InSn2Bi intermetallic (R3m, no. 160)
functional: r2SCAN+rVV10
quadrupole coupling size (Bi): 297 MHz
highest NQR line (Bi): 49.5 MHz

Sr2MgPd2Zn (Ibam)
functional: r²SCAN
quadrupole coupling size (Mg): 1.47 MHz
highest NQR line (Mg): 0.399 MHz
field gradient Vzz (Pd): -4.17 ×10²¹ V/m²
field gradient's asymmetry (Pd): 0.46
quadrupole coupling size (Pd): 66.5 MHz
highest NQR line (Pd): 19.2 MHz

BaRhCuZn intermetallic (R3m, no. 160)
functional: r²SCAN
quadrupole coupling size (Zn): 26.4 MHz
highest NQR line (Zn): 7.91 MHz

C2H8NCl (P21/m)
functional: r2SCAN+rVV10
quadrupole coupling size (Cl): 5.90 MHz
highest NQR line (Cl): 3.08 MHz

SrLaCuSi3 (Fmmm)
functional: r²SCAN
quadrupole coupling size (La): 8.70 MHz
highest NQR line (La): 1.83 MHz
field gradient Vzz (Cu): 2.81 ×10²¹ V/m²
field gradient's asymmetry (Cu): 0.19
quadrupole coupling size (Cu): 15.0 MHz
highest NQR line (Cu): 7.53 MHz

Sc6GeAs2Te3 (C2/m)
functional: r²SCAN
quadrupole coupling size (As): 1.81 MHz
highest NQR line (As): 0.910 MHz

NaZnSbSe3 (P21/m, no. 11)
functional: r2SCAN+rVV10
quadrupole coupling size (Zn): 2.81 MHz
highest NQR line (Zn): 0.824 MHz
field gradient Vzz (Sb): -17.4 ×10²¹ V/m²
field gradient's asymmetry (Sb): 0.14
quadrupole coupling size (Sb): 228 MHz
highest NQR line (Sb): 68.1 MHz

TiPtAl intermetallic (P-62m, no. 189)
functional: r²SCAN
quadrupole coupling size (Al): 4.91 MHz
highest NQR line (Al): 1.47 MHz

NiGaO3 (nickel gallium oxide) (P-1, no. 2)
functional: r2SCAN+U
quadrupole coupling size (Ga): 13.9 MHz
highest NQR line (Ga): 7.84 MHz

LiI·H2O (Pmma, no. 51)
functional: r2SCAN+rVV10
quadrupole coupling size (O): 8.69 MHz
highest NQR line (O): 2.39 MHz
field gradient Vzz (H): 3.74 ×10²¹ V/m²
field gradient's asymmetry (H): 0.12
quadrupole coupling size (H): 0.259 MHz
highest NQR line (H): 0.202 MHz

La3RhGa3Ge2 (lanthanum rhodium gallium germanide) (P-62m, no. 189)
functional: r²SCAN
quadrupole coupling size (Ge): 69.3 MHz
highest NQR line (Ge): 11.6 MHz

Sr2HfO4 (strontium hafnium oxide) (P42/ncm, no. 138)
functional: r²SCAN
quadrupole coupling size (Hf): 507 MHz
highest NQR line (Hf): 108 MHz

Cs2CuPS4 (Fddd, no. 70)
functional: r2SCAN+rVV10
quadrupole coupling size (S): 30.1 MHz
highest NQR line (S): 15.2 MHz

Mg2AlSi2 (magnesium aluminum silicide) (P4/mbm, no. 127)
functional: r²SCAN
quadrupole coupling size (Al): 4.30 MHz
highest NQR line (Al): 1.29 MHz
field gradient Vzz (Si): 0.91 ×10²¹ V/m²
field gradient's asymmetry (Si): 0.54

Rb3Sc3PaS8 (R-3m)
functional: r2SCAN+rVV10
quadrupole coupling size (Sc): 2.89 MHz
highest NQR line (Sc): 0.591 MHz

PdPt2Cu intermetallic (Imma, no. 74)
functional: r²SCAN
quadrupole coupling size (Cu): 6.35 MHz
highest NQR line (Cu): 3.39 MHz